DFT results

r2SCAN+rVV10 gives Bi6In2Sr5 [Pbam, orthorhombic] a normalized first moment of the occupied Bi 6p projected density of states about EF of -1.78 eV.
r2SCAN+rVV10 predicts that SnInAg2Se4 [Pmn21, orthorhombic] has a normalized first moment of the occupied Sn 5s projected density of states about EF of -7.26 eV, a number of electrons in occupied 5p states per Sn atom of 1.9, a number of electrons in occupied 4p states per Se atom of 4.6 and a normalized first moment of the occupied Se 4p projected density of states about EF of -3.47 eV.